Simulation summary

Formula & Space group & System & Method & Hole effective mass (harmonic mean over directions) [m0] \\
\hline
PbTiO3 & P4mm & at 8 GPa & r2SCAN meta-GGA & 0.452 \\
c-BN & - & +2% (001) biaxial strain & GLLB-SC & 0.524 \\